Computed values

## VZn$_{7}$ in Fm-3m
PET-OMat-S (machine-learned potential) results
volume of the conventional unit cell: 468.0 Å³
number of formula units Z: 4
volume per atom: 14.63 Å³

## CsCl-type LiAg
PBE+D3(BJ) results
volume of the conventional unit cell (2 atoms): 29.24 Å³
volume per atom: 14.62 Å³